Q: What does HSE06 give for the S_As–v_As center in gallium arsenide (remark: S_As–v_As can rearrange into a lower defect)?
A: The metastable (2+/+) level relative to the valence band maximum is 0.57 eV and the metastable (2+/+) level's depth below the conduction band minimum is 0.78 eV.

Task: estimate the HSE06 result for Sr5Ru3H16 [R3m].
Answer: calculated band gap E_g 2.50 eV

Q: What does HSE06 give for the point defect v_As in Ga₂₇As₂₆N [P1, triclinic] (Wyckoff site 1a, x = 0.87, y = 0.5, z = 0.22)?
A: The (3+/+) level relative to the valence band maximum is 0.03 eV, the (3+/+) level's depth below the conduction band minimum is 1.03 eV, the (+/-) level relative to the valence band maximum is 0.71 eV and the (+/-) level's depth below the conduction band minimum is 0.36 eV.

Task: estimate the DD-PBE0 result for KCdCrBr6 [P312].
Answer: calculated band gap E_g 4.12 eV